Computed values

[BEEF-vdW] Ba3Sr3O2S4 (Cm, monoclinic): unit cell volume (24 atoms) = 651.7 Å³, volume per atom = 27.15 Å³
[MS1] ZrSiO4 (I41/amd): unit cell volume (Z = 4) = 265.0 Å³, volume per atom = 11.04 Å³
[DFT-HSE06] Cd2OSe (I-42d, tetragonal): unit cell volume = 348.8 Å³, number of formula units Z = 4, volume per atom = 21.80 Å³
[DFT-PBEsol] HfLi4Hg (C2/m, monoclinic): unit cell volume (Z = 2) = 217.5 Å³, volume per atom = 18.13 Å³
[r²SCAN+rVV10] Na4BaBi2 (R3m, rhombohedral): unit cell volume (hexagonal axes, 21 atoms) = 704.5 Å³
[PET-OMAD-S (machine-learned potential)] theta-Al2O3: unit cell volume = 188.7 Å³, number of formula units Z = 4
[DFT (LDA)] RbIF (I4/mmm, tetragonal): unit cell volume (12 atoms) = 328.6 Å³
[DFT-r2SCAN] HfMoAl (Imma, orthorhombic): unit cell volume (Z = 4) = 210.2 Å³, volume per atom = 17.52 Å³
[DFT-r2SCAN] Rb2Na(CO3)2 (R-3m, rhombohedral): unit cell volume (hexagonal axes) = 483.8 Å³, number of atoms in the cell = 33, volume per atom = 14.66 Å³
[r²SCAN+U] BaFe2TiO6 (Cm, monoclinic): unit cell volume (Z = 16) = 1923 Å³
[DFT-r2SCAN] Pa2HfSiN2 (I41/amd, tetragonal): unit cell volume = 755.5 Å³, number of formula units Z = 8
[r²SCAN+D3(BJ)] Li4Ga4SSe7 (P3m1): unit cell volume (16 atoms) = 363.4 Å³
[DFT-r2SCAN] PrRh5P2 (Immm): unit cell volume = 249.4 Å³, number of atoms in the cell = 16
[DFT-HSE06] CaTaNO2 (P4mm, tetragonal): unit cell volume (5 atoms) = 66.74 Å³
[MACE-MPA-0 (machine-learned potential)] Sr3La4O9 (R3): unit cell volume (hexagonal axes, 48 atoms) = 905.6 Å³
[DFT-PBEsol] Mg4PdPtCu6 (R-3m, rhombohedral): unit cell volume (hexagonal axes, 36 atoms) = 523.5 Å³, volume per atom = 14.54 Å³
[PET-OMAD-S (machine-learned potential)] MgSbTe2I (C2/m): unit cell volume = 634.8 Å³, number of formula units Z = 4
[DFT-PBEsol] SrSbO2Cl (Cmcm, orthorhombic): unit cell volume (20 atoms) = 366.8 Å³
[DFT (LDA)] Mg5STe4 (R3m, rhombohedral): unit cell volume (hexagonal axes) = 916.9 Å³, number of formula units Z = 3
[SG4] Au5Al3 (Cmmm): unit cell volume = 258.2 Å³, number of atoms in the cell = 16
[r²SCAN+D3(BJ)] Mg3Zn3HfO8 (C2/m): unit cell volume (30 atoms) = 313.4 Å³
[DFT-PBEsol] Ni5AuPd2 (Cmmm, orthorhombic): unit cell volume (16 atoms) = 198.4 Å³
[MACE-MPA-0 (machine-learned potential)] H2Mg2SiO5 (Imm2, orthorhombic): unit cell volume = 481.6 Å³, number of atoms in the cell = 40, volume per atom = 12.04 Å³
[MACE-MPA-0 (machine-learned potential)] CoAu3 (P4/mmm, tetragonal) (remark: not the ground state): unit cell volume = 65.60 Å³, number of atoms in the cell = 4
[DFT-r2SCAN] MgNiO3 (R-3, rhombohedral): unit cell volume (hexagonal axes) = 278.7 Å³, number of atoms in the cell = 30
[DFT-r2SCAN] Zr3MnNi8 (R3m, rhombohedral): unit cell volume (hexagonal axes, Z = 3) = 478.8 Å³, volume per atom = 13.30 Å³
[HISS] Sr3VAsO8 (R3m, rhombohedral): unit cell volume (hexagonal axes, Z = 3) = 539.5 Å³
[DFT-r2SCAN] AuSb (P63/mmc, hexagonal): unit cell volume = 94.84 Å³, number of atoms in the cell = 4, volume per atom = 23.71 Å³
[r²SCAN+rVV10] Bi2B2O3Te3 (P-1): unit cell volume = 455.0 Å³, number of formula units Z = 2
[PET-OMat-S (machine-learned potential)] AgCdN (P63/mmc): unit cell volume = 99.06 Å³, number of formula units Z = 2
[DFT-r2SCAN] PtTi2O6 (P42/mnm, tetragonal): unit cell volume = 191.0 Å³, number of atoms in the cell = 18
[DFT-PBE] cubic antiperovskite K3AuO: unit cell volume = 150.8 Å³, number of formula units Z = 1